First-principles data

TiMg4N4 in P-1 / r²SCAN+rVV10 / work of adhesion to Ag(111) by r2SCAN+rVV10 1.13 J/m² / energy of the interface with Ag(111) by r2SCAN+rVV10 1.64 J/m² / wetting ratio with Ag(111) by r2SCAN+rVV10 0.48